Simulation summary

InTa(PO4)2(SO4) (#9), tin incorporated on the indium sublattice (Sn_{In}), at the allowed chemical potentials that minimize its formation energy by r²SCAN with HSE06 band edges → defect formation energy with EF halfway between the VBM and CBM -0.45 eV
barium chromium fluoride (BaCrF4) (#12) by r²SCAN + spin-orbit coupling → magnetocrystalline anisotropy constant 0.56 MJ/m³, magnetocrystalline anisotropy energy 0.37 meV per magnetic atom, anisotropy field Ba 3.2 T, magnetic hardness parameter √(K/(μ₀M_s²)) 1.90, upper bound on (BH)_max 39 kJ/m³, spin-only magnetisation 0.44 T
Li3AgNb8O22 (P1), (01-1) surface by r2SCAN → surface energy σ 0.80 J/m²
calcium rhodium oxide (CaRh2O4) (#227), free carriers (electrons) by r²SCAN + spin-orbit coupling → Seebeck coefficient (1e+18 cm⁻³ doping, 300 K) -655 uV/K, Seebeck coefficient (1e+19 cm⁻³ doping, 300 K) -457 uV/K, Seebeck coefficient (1e+20 cm⁻³ doping, 300 K) -263 uV/K, Seebeck coefficient (1e+21 cm⁻³ doping, 300 K) -100 uV/K
rhodium tin antimonide (Rh8SnSb2) (#71) by r2SCAN → electronic DOS at the Fermi energy 0.54 per eV per atom
LaRhF6 (R-3) by r²SCAN shifted to the HSE06 gap → ordinary-ray index of refraction at a wavelength of 589 nm 1.60, refractive index for 589 nm light polarised parallel to the c-axis 1.63
Sr2GaSiP (#11), T = 300 K by r²SCAN+rVV10 → median group speed of heat-carrying modes in the direction of poorest heat conduction 1.4 km s⁻¹, median lifetime of heat-carrying phonons along the direction of lowest thermal conductivity 14 ps
Ca8Mg2Al (Imm2) by r2SCAN → mean atoms-in-molecules (AIM) charge on Ca 1.12 e, mean atoms-in-molecules (AIM) charge on Mg -2.93 e, mean atoms-in-molecules (AIM) charge on Al -3.13 e